DFT results

- Ni2PdTiO6 (R3), at 300 K: r2SCAN+U frequency below which phonons contribute 50% of κL 79 cm⁻¹, frequency below which phonons contribute 90% of κL 175 cm⁻¹
- NiCu3 (Pm-3m), at 300 K: r²SCAN frequency below which phonons contribute 50% of κL 144 cm⁻¹, frequency below which phonons contribute 90% of κL 206 cm⁻¹
- RbMgBO3 (P2_13), at 600 K: r²SCAN frequency below which phonons contribute 50% of κL 44 cm⁻¹, frequency below which phonons contribute 90% of κL 161 cm⁻¹
- potassium hexachlorocadmate (R-3c), at 300 K: r2SCAN+rVV10 frequency below which phonons contribute 50% of κL 35 cm⁻¹, frequency below which phonons contribute 90% of κL 113 cm⁻¹
- Ba2NbN3 (C2/c), at 600 K: r²SCAN frequency below which phonons contribute 50% of κL 43 cm⁻¹, frequency below which phonons contribute 90% of κL 364 cm⁻¹
- jeppeite (potassium hexatitanate), at 600 K: r²SCAN frequency below which phonons contribute 50% of κL 73 cm⁻¹, frequency below which phonons contribute 90% of κL 345 cm⁻¹
- CeHf7O16 (P1), at 300 K: r²SCAN frequency below which phonons contribute 50% of κL 53 cm⁻¹, frequency below which phonons contribute 90% of κL 158 cm⁻¹
- Fe13Ge3 (Pm-3m), at 600 K: r²SCAN frequency below which phonons contribute 50% of κL 89 cm⁻¹, frequency below which phonons contribute 90% of κL 231 cm⁻¹
- lithium hexathiohypodiphosphate (P-3m1), at 300 K: r²SCAN frequency below which phonons contribute 50% of κL 56 cm⁻¹, frequency below which phonons contribute 90% of κL 172 cm⁻¹
- Sr2CoUO6 (P21/c), at 300 K: r2SCAN+U frequency below which phonons contribute 50% of κL 53 cm⁻¹, frequency below which phonons contribute 90% of κL 434 cm⁻¹
- Mg3FeSi2O8 (Pmc21), at 300 K: r2SCAN+U frequency below which phonons contribute 50% of κL 90 cm⁻¹, frequency below which phonons contribute 90% of κL 197 cm⁻¹
- Zr2SeS3 (C2/m), at 300 K: r2SCAN+rVV10 frequency below which phonons contribute 50% of κL 40 cm⁻¹, frequency below which phonons contribute 90% of κL 115 cm⁻¹
- Cu6TaNbTe8 (P-4m2), at 600 K: r2SCAN+rVV10 frequency below which phonons contribute 50% of κL 31 cm⁻¹, frequency below which phonons contribute 90% of κL 58 cm⁻¹
- MgCdS2 (Cm), at 300 K: r²SCAN frequency below which phonons contribute 50% of κL 35 cm⁻¹, frequency below which phonons contribute 90% of κL 120 cm⁻¹
- Sr5Cr2N6 (C2/c), at 300 K: r²SCAN frequency below which phonons contribute 50% of κL 60 cm⁻¹, frequency below which phonons contribute 90% of κL 187 cm⁻¹
- Y2SiO4S (Pbcm), at 300 K: r²SCAN frequency below which phonons contribute 50% of κL 73 cm⁻¹, frequency below which phonons contribute 90% of κL 233 cm⁻¹
- NaPrO2 (I4_1/amd), at 600 K: r²SCAN frequency below which phonons contribute 50% of κL 57 cm⁻¹, frequency below which phonons contribute 90% of κL 225 cm⁻¹
- MgPtSc2O6 (R-3), at 600 K: r²SCAN frequency below which phonons contribute 50% of κL 80 cm⁻¹, frequency below which phonons contribute 90% of κL 254 cm⁻¹
- CaNi(CO3)2 (R-3), at 300 K: r2SCAN+U frequency below which phonons contribute 50% of κL 79 cm⁻¹, frequency below which phonons contribute 90% of κL 198 cm⁻¹
- eta2-CuAl, at 300 K: r²SCAN frequency below which phonons contribute 50% of κL 61 cm⁻¹, frequency below which phonons contribute 90% of κL 142 cm⁻¹
- strontium uranate (R-3m), at 300 K: r²SCAN frequency below which phonons contribute 50% of κL 76 cm⁻¹, frequency below which phonons contribute 90% of κL 333 cm⁻¹
- brownmillerite-type Ca2MnFeO5, at 300 K: r2SCAN+U frequency below which phonons contribute 50% of κL 69 cm⁻¹, frequency below which phonons contribute 90% of κL 242 cm⁻¹
- Ba2CaTeO6 (Fm-3m), at 300 K: r²SCAN frequency below which phonons contribute 50% of κL 80 cm⁻¹, frequency below which phonons contribute 90% of κL 273 cm⁻¹
- Sr2ScAlO5 (Ima2), at 600 K: r²SCAN frequency below which phonons contribute 50% of κL 93 cm⁻¹, frequency below which phonons contribute 90% of κL 492 cm⁻¹